Calculated properties

Within DFT (r2SCAN), Sr3Zr2O7 in I4/mmm is found to have a magnetic moment of 0.00 μB/formula unit.

Within DFT (r2SCAN), Ba3HfO5 in C2/m is found to have a net magnetic moment of 0.00 μB/formula unit.